K2LiInAs2 [Cmce], In on Li's site, in the growth that favours it most | r²SCAN+rVV10 with HSE06 band edges (remark: further charges may be stable) | formation energy E_f of the defect with charge +2 for a Fermi level at the top of the valence band -0.68 eV | formation energy E_f of the defect with charge +1 for a Fermi level at the top of the valence band 0.46 eV | formation energy E_f of the defect with charge 0 for a Fermi level at the top of the valence band 1.78 eV
FrY(SeO4)2 [P-3, no. 147] | r²SCAN | effective mass of electrons 0.61 mₑ
CaSnO2S [P4mm, no. 99], temperature: 600 K | r²SCAN | lattice thermal conductivity κL in the a direction 7.5 W/(m K) | lattice thermal conductivity κl in the b direction 7.5 W/(m K) | lattice part of the thermal conductivity along c 4.3 W/(m K)
TaBe3 [R-3m, no. 166] | r²SCAN | closest Be–Be contact distance 2.14 angstrom | minimum Ta–Be interatomic distance 2.58 angstrom